DFT results

Compound & Space group & Functional & Result \\
\hline
CoPt4Ni4 & I4/mmm & EAM (force field) & volume of the conventional unit cell (Z = 2) 223.5 Å³ \\
La2RhAs2 & P63/mmc & PBEsol & volume of the conventional unit cell 242.0 Å³; number of formula units Z 2; volume per atom 24.20 Å³ \\